DFT results

Compound; Space group; Theory; Remark; Average bond length from Se to its 3 closest atoms [Å]; Average bond length from S to its 3 closest atoms [Å]
Ag2Nb2SeS5; Cm; DFT-r2SCAN; doubtful: the result may have an error that comes from the set-up or the analysis; 2.695; 2.539